Computed values

Q: What does r2SCAN give for RbCo2As2 (I4/mmm)?
A: The total magnetic moment per atom is 0.00 Bohr magnetons per atom.

Q: What does r2SCAN give for GdPt5B2 (Cmc21) (remark: the magnetic order is undecided)?
A: The total magnetic moment per atom is 0.00 Bohr magnetons per atom.

Task: estimate the PBE result for BaSrIrAg (Pmmn).
Answer: total magnetic moment per atom 0.00 Bohr magnetons per atom

Task: estimate the r2SCAN result for LaCd3InSe5 (P3m1).
Answer: total magnetic moment per atom 0.00 Bohr magnetons per atom

Q: What does r2SCAN+rVV10 give for In5Sn2 (R-3m)?
A: The total magnetic moment per atom is 0.00 Bohr magnetons per atom.

Q: What does r2SCAN+U give for AgMnCl4 (Fdd2)?
A: The total magnetic moment per atom is 0.67 Bohr magnetons per atom.

Task: estimate the r2SCAN result for CrZnP (Pnma).
Answer: total magnetic moment per atom 0.00 Bohr magnetons per atom

Q: What does r2SCAN+rVV10 give for ScGeS3 (P-31m)?
A: The total magnetic moment per atom is 0.00 Bohr magnetons per atom.